Calculated properties

## LaPdSb (space group P6_3/mmc, no. 194)
r2SCAN+rVV10 results
interband ε2 (0.5 eV): 1.2
interband ε2 (0.75 eV): 1.2
interband ε2 (1 eV): 5.5
interband ε2 (1.25 eV): 20
interband ε2 (1.5 eV): 24
interband ε2 (2 eV): 18

## CaScPt2 (space group P4/mmm, no. 123)
r²SCAN results
interband ε2 (3 eV): 4.4
interband ε2 (5 eV): 12

## Sc4AuIn3 (space group P4/mmm, no. 123)
r²SCAN results
interband ε2 (3 eV): 12
interband ε2 (5 eV): 11

## MgZnAl3 (space group P2_1/m, no. 11)
r²SCAN results
interband ε2 (3 eV): 8.4
interband ε2 (5 eV): 1.6

## Y4AgSe2S (space group P2/m, no. 10)
r²SCAN results
interband ε2 (0.5 eV): 36
interband ε2 (0.75 eV): 27
interband ε2 (1 eV): 27
interband ε2 (1.25 eV): 18
interband ε2 (1.5 eV): 13
interband ε2 (2 eV): 9.4

## Ag2CuIn (space group I-4m2)
r²SCAN results
interband ε2 (0.5 eV): 30
interband ε2 (0.75 eV): 12
interband ε2 (1 eV): 7.5
interband ε2 (1.25 eV): 4.8
interband ε2 (1.5 eV): 3.9
interband ε2 (2 eV): 7.8

## Y6C2O (space group C2/m, no. 12)
r2SCAN+rVV10 results
interband ε2 (0.5 eV): 30
interband ε2 (0.75 eV): 14
interband ε2 (1 eV): 20
interband ε2 (1.25 eV): 17
interband ε2 (1.5 eV): 12
interband ε2 (2 eV): 7.6

## Pt2Bi (space group C2/m)
r²SCAN results
interband ε2 (0.5 eV): 82
interband ε2 (0.75 eV): 49
interband ε2 (1 eV): 38
interband ε2 (1.25 eV): 32
interband ε2 (1.5 eV): 30
interband ε2 (2 eV): 23

## AcCuO3 (space group Pm-3m, no. 221)
r²SCAN results
interband ε2 (0.5 eV): 0.00
interband ε2 (0.75 eV): 3.4
interband ε2 (1 eV): 52
interband ε2 (1.25 eV): 25
interband ε2 (1.5 eV): 17
interband ε2 (2 eV): 6.9

## TaO (space group Pm-3m)
r²SCAN results
interband ε2 (0.5 eV): 7.9
interband ε2 (0.75 eV): 15
interband ε2 (1 eV): 28
interband ε2 (1.25 eV): 18
interband ε2 (1.5 eV): 13
interband ε2 (2 eV): 18

## BaPtGa3 (space group Cmcm, no. 63)
r²SCAN results
interband ε2 (3 eV): 10
interband ε2 (5 eV): 6.4

## LaYRh2In4 (space group Amm2, no. 38)
r²SCAN results
interband ε2 (3 eV): 15
interband ε2 (5 eV): 8.7

## ZrTaAl (space group Imma, no. 74)
r²SCAN results
interband ε2 (3 eV): 14
interband ε2 (5 eV): 7.5

## V4WRu3 (space group Pmmm, no. 47)
r²SCAN results
interband ε2 (0.5 eV): 69
interband ε2 (0.75 eV): 56
interband ε2 (1 eV): 48
interband ε2 (1.25 eV): 43
interband ε2 (1.5 eV): 43
interband ε2 (2 eV): 36

## CaRh2Sn2 (space group P4/nmm, no. 129)
r²SCAN results
interband ε2 (3 eV): 7.7
interband ε2 (5 eV): 5.6

## ScPt2Sn (space group Cmcm, no. 63)
r²SCAN results
interband ε2 (0.5 eV): 54
interband ε2 (0.75 eV): 34
interband ε2 (1 eV): 29
interband ε2 (1.25 eV): 34
interband ε2 (1.5 eV): 26
interband ε2 (2 eV): 17

## Pd5Bi2Se2 (space group C2/m, no. 12)
r²SCAN results
interband ε2 (3 eV): 8.7
interband ε2 (5 eV): 4.9

## La3Zn4Ge4 (space group Immm, no. 71)
r²SCAN results
interband ε2 (0.5 eV): 24
interband ε2 (0.75 eV): 23
interband ε2 (1 eV): 27
interband ε2 (1.25 eV): 25
interband ε2 (1.5 eV): 21
interband ε2 (2 eV): 20

## AgIn2Ga (space group P4/mmm, no. 123)
r²SCAN results
interband ε2 (0.5 eV): 90
interband ε2 (0.75 eV): 79
interband ε2 (1 eV): 89
interband ε2 (1.25 eV): 50
interband ε2 (1.5 eV): 40
interband ε2 (2 eV): 20

## Sc4NiZn3 (space group P4/mmm, no. 123)
r²SCAN results
interband ε2 (0.5 eV): 23
interband ε2 (0.75 eV): 21
interband ε2 (1 eV): 16
interband ε2 (1.25 eV): 11
interband ε2 (1.5 eV): 12
interband ε2 (2 eV): 12

## Cu2AgZn (space group Pmmn, no. 59)
r²SCAN results
interband ε2 (0.5 eV): 19
interband ε2 (0.75 eV): 15
interband ε2 (1 eV): 20
interband ε2 (1.25 eV): 24
interband ε2 (1.5 eV): 19
interband ε2 (2 eV): 5.1

## MgAg2Cd (space group Fm-3m, no. 225)
r²SCAN results
interband ε2 (3 eV): 8.3
interband ε2 (5 eV): 2.3

## Mg6GaSn (space group Amm2, no. 38)
r²SCAN results
interband ε2 (3 eV): 6.1
interband ε2 (5 eV): 1.1

## Nb2VIr (space group P4_2/mmc, no. 131)
r²SCAN results
interband ε2 (0.5 eV): 89
interband ε2 (0.75 eV): 84
interband ε2 (1 eV): 61
interband ε2 (1.25 eV): 52
interband ε2 (1.5 eV): 46
interband ε2 (2 eV): 37

## YPt2Ga2 (space group I4/mmm, no. 139)
r²SCAN results
interband ε2 (3 eV): 9.8
interband ε2 (5 eV): 6.3

## Sc5Co2 (space group C2/c, no. 15)
r²SCAN results
interband ε2 (3 eV): 14
interband ε2 (5 eV): 5.7

## Ca2Ir2Sb (space group C2/c, no. 15)
r²SCAN results
interband ε2 (0.5 eV): 35
interband ε2 (0.75 eV): 24
interband ε2 (1 eV): 19
interband ε2 (1.25 eV): 16
interband ε2 (1.5 eV): 18
interband ε2 (2 eV): 14

## Ag6GaAl (space group P4/mmm, no. 123)
r²SCAN results
interband ε2 (3 eV): 4.6
interband ε2 (5 eV): 4.1

## Zr3Ni8Zn (space group R3m, no. 160)
r²SCAN results
interband ε2 (3 eV): 16
interband ε2 (5 eV): 8.9

## TaNbSi4 (space group C2/m, no. 12)
r²SCAN results
interband ε2 (3 eV): 17
interband ε2 (5 eV): 21

## V5Zn2C3 (space group R-3m, no. 166)
r²SCAN results
interband ε2 (0.5 eV): 69
interband ε2 (0.75 eV): 47
interband ε2 (1 eV): 33
interband ε2 (1.25 eV): 33
interband ε2 (1.5 eV): 30
interband ε2 (2 eV): 23

## LiAcPt2Ge2 (space group P-3m1, no. 164)
r²SCAN results
interband ε2 (3 eV): 7.3
interband ε2 (5 eV): 8.0